First-principles data

- ZrNiCe2O6 (Fm-3m): HSE06 (remark: another spin order may be lower) total magnetic moment 4.0 μB/formula unit
- V2MoWO8 (P1): r2SCAN (remark: another spin order may be lower) total magnetic moment 6.01 μB/formula unit
- FeWO3F3 (R3): r²SCAN+U+rVV10 total magnetic moment 0.00 μB/formula unit
- ErBr3 (R-3): optB86b-vdW (remark: 4f moments left out) total magnetic moment 0.00 μB/formula unit
- monazite-type CrLaO4: r2SCAN total magnetic moment 1.00 μB/formula unit
- AlInO3 (R3c): r2SCAN total magnetic moment 0.00 μB/formula unit
- CuAgRb2F6 (Fm-3m): PBE total magnetic moment 0.00 μB/formula unit
- V2PtS4Se2 (C2/m): r²SCAN+D3(BJ) (remark: another spin order may be lower) total magnetic moment 2.25 μB/formula unit
- RhCo3 (P63/mmc): PBEsol total magnetic moment 5.65 μB/formula unit
- Cu2Ag2O3 (I4_1/amd): PBEsol+SOC (remark: doubtful; other calculations of this phase find no net moment) total magnetic moment 0.51 μB/formula unit
- orthorhombic FeSi2: r2SCAN total magnetic moment 0.00 μB/formula unit
- AuNaH3 (C2/m): r2SCAN total magnetic moment 0.00 μB/formula unit
- WN (Pm-3m): r2SCAN total magnetic moment 0.00 μB/formula unit
- LiSnN3H6 (P2_1/c): r²SCAN+rVV10 total magnetic moment 0.00 μB/formula unit
- AlHo (Pbcm): PBE (remark: 4f moments left out) total magnetic moment 0.00 μB/formula unit
- Nb2CuS4 (Pnnm): r²SCAN+rVV10 total magnetic moment 0.00 μB/formula unit
- Fe7TlN2 (P4/mmm): PBEsol (remark: another spin order may be lower) total magnetic moment 12.45 μB/formula unit
- PdCuO2 (Cmme): r²SCAN+U total magnetic moment 0.00 μB/formula unit
- InV2O6 (C2/m): optPBE-vdW (remark: other calculations of this phase find no net moment) total magnetic moment 1.00 μB/formula unit
- PtCs (P6_3/mmc): r²SCAN+rVV10 total magnetic moment 0.00 μB/formula unit
- Hf22UZnO24N16 (Pm): r²SCANh total magnetic moment 0.00 μB/formula unit
- MnGe4Te5 (P3m1): r2SCAN total magnetic moment 0.00 μB/formula unit
- PtSiS (R3): r²SCAN+rVV10 total magnetic moment 0.00 μB/formula unit
- Sc2NbVSi2 (P-4m2): WC (remark: doubtful) total magnetic moment 0.24 μB/formula unit